[r2SCAN] La4Ba3O9 [R3]: volume of the conventional unit cell (hexagonal axes) = 949.6 Å³, number of atoms in the cell = 48
[rVV10] Se [Cmme] (remark: doubtful: it relaxed to a cell whose proportions differ from the given one's by over 8%): conventional cell volume (8 atoms) = 239.9 Å³
[r²SCAN+U] VCu2O3 [Amm2]: unit-cell volume (12 atoms) = 129.7 Å³
[PBEsol] IrSn [R-3m]: volume of the unit cell (hexagonal axes, Z = 3) = 105.4 Å³, volume per atom = 17.56 Å³
[r2SCAN] TaGd3O7 [C2221]: unit cell volume (Z = 4) = 606.8 Å³
[r²SCAN+D4] BiAsS3 [R3m]: volume of the conventional unit cell (hexagonal axes, 15 atoms) = 348.7 Å³
[r2SCAN] In6Ba [P4/nbm]: volume of the unit cell = 418.2 Å³, number of formula units Z = 2, volume per atom = 29.87 Å³
[HSE06] SrMg2Hg2 [I4/mmm]: cell volume = 269.5 Å³, number of formula units Z = 2, volume per atom = 26.95 Å³
[PBEsol] Al2RuCo2 [C2/m]: unit-cell volume (Z = 2) = 124.9 Å³
[rVV10] In4SSe3Te2 [R3m]: volume of the conventional unit cell (hexagonal axes, 30 atoms) = 833.4 Å³
[PBEsol] SrBaBr2I2 [Imma]: cell volume (24 atoms) = 842.0 Å³
[PET-OMAD-S (machine-learned potential)] Zr2TaNbGe2 [Immm]: cell volume V = 218.5 Å³, number of atoms in the cell = 12
[LDA] L21 InCu2Y: unit cell volume (Z = 4) = 268.3 Å³
[r²SCAN+rVV10] TaNi2PO7 [Cm] (remark: not the ground state): cell volume (22 atoms) = 256.6 Å³
[r2SCAN] Sn2InPt3Y3 [Amm2]: volume of the conventional unit cell = 389.0 Å³, number of formula units Z = 2, volume per atom = 21.61 Å³
[HSE06] SrAg2SeTe [P3m1]: cell volume (5 atoms) = 136.5 Å³
[MACE-MPA-0 (machine-learned potential)] ordered Mg0.25Zn0.75O [P3m1]: unit cell volume = 197.5 Å³, number of atoms in the cell = 16
[r²SCAN+rVV10] HgAu2Se2 [C2/m]: cell volume (Z = 2) = 246.9 Å³, volume per atom = 24.69 Å³
[HSE06] Rb2SeO2F4 [I4/mmm]: cell volume = 328.9 Å³, number of atoms in the cell = 18
[PBEsol] GaZnMg4 [P4/mmm]: conventional cell volume (6 atoms) = 117.0 Å³, volume per atom = 19.50 Å³
[PBE] CaY [Pm-3m]: unit cell volume = 71.39 Å³, number of atoms in the cell = 2, volume per atom = 35.69 Å³
[PET-MAD-S 1.6 (machine-learned potential)] SnCdPb2S4 [P4mm]: unit cell volume = 198.9 Å³, number of formula units Z = 1
[r2SCAN] Ag7Ti2Li9 [P4mm]: volume of the unit cell (18 atoms) = 295.9 Å³, volume per atom = 16.44 Å³
[PBE] NiErB2 [Pnma]: unit-cell volume (Z = 4) = 184.5 Å³